[r²SCAN] RhCoNb2 [P4/mmm, #123]: unscreened Drude plasma frequency ħω_p = 5.66 eV, minimum unscreened ħω_p over polarizations = 4.27 eV, lowest plasmon frequency = 9.78 eV, −Re(ε)/Im(ε) at a wavelength of 633 nm = 0.16, percentage of solar radiation absorbed by an opaque slab = 35 %, daylight transmission at 10 nm thickness = 16 %
[HSE] GaAs (gallium(III) arsenide), arsenic antisite on the gallium site neighboring an arsenic antisite on the gallium site (remark: the host may rearrange around As_Ga–As_Ga(0)): association energy for EF at the CBM (energy released on pairing) = 0.36 eV, association energy for neutral pair from neutral constituents (energy released on pairing) = 0.36 eV
[r2SCAN+rVV10 with HSE06 band edges] Ni(001) on HfO2(101) (tetragonal zirconia structure): φBn = 2.45 eV; vs measured: Ni on HfO2: Schottky barrier for electrons = 3.4 eV (ALD film on (100) Si, internal photoemission)
[r²SCAN] post-perovskite MgGeO3 [Cmcm], +0.75% uniaxial strain along [010]: strain energy per atom = 0.529 meV/atom, σ (uniaxial, tension positive) = 2.485 GPa
[r²SCAN] baddeleyite-type hafnium dioxide, lutetium on the hafnium site neighboring carbon on the oxygen site: lowest calculated energy vs. the NN pair (charge -3, separation 4.6 Å) = -0.47 eV, lowest calculated energy vs. the NN pair (charge -3, separation 4.92 Å) = -0.55 eV
[r²SCAN] beta-gallia [C2/m, #12], nitrogen on the oxygen site neighboring beryllium on the gallium site (remark: the host may rearrange around Be_Ga–N_O(+3)): association energy for (Be_Ga–N_O)^+3 from Be_Ga^0 + N_O^+3 (energy released on pairing) = 1.94 eV
[HSE] Zr3Al2P8O24F10 [P-1, #2]: calculated direct band gap = 6.31 eV
[r²SCAN] AlAg2Li2 [C2/m, #12]: Drude plasma frequency = 7.61 eV, Fermi-surface rms average of vF = 10.4 ×10⁵ m/s, electrical resistivity times electron MFP = 9.23 ×10⁻¹⁶ Ω m², smallest principal plasma frequency = 6.38 eV, ħω_p (max) = 8.17 eV, best-axis ρλ = 8.28 ×10⁻¹⁶ Ω m²
[r²SCAN] (101)-oriented Rh2PrP2 surface [P4/nmm, #129], terminated by half a layer of Pr, with RhP beneath: E_vac − EF = 2.92 eV
[r²SCAN] YScIn [I4mm]: Drude plasma frequency = 3.01 eV, Fermi-surface rms average of vF = 4.25 ×10⁵ m/s, electrical resistivity times electron MFP = 24.7 ×10⁻¹⁶ Ω m², smallest principal plasma frequency = 0.96 eV, ħω_p (max) = 3.62 eV, best-axis ρλ = 17.2 ×10⁻¹⁶ Ω m²
[r²SCAN] Li2TiF6 (lithium hexafluorotitanate) [P4_2/mnm, #136]: K/G = 1.73, speed of longitudinal sound waves = 5.73 km/s, transverse sound velocity = 3.27 km/s, average sound speed v_avg = 3.64 km/s, Debye temperature (ΘD) = 494 K, amorphous limit of the lattice thermal conductivity = 1.4 W m⁻¹ K⁻¹
[r²SCAN] Hf5GaLa3Se3S10 [C2/m, #12]: crystal density = 5.98 g/cm³, energy relative to the most stable decomposition products = 46 meV/atom, energy of cohesion = 5.68 eV/atom, Fermi-level density of states = 0.29 per eV per atom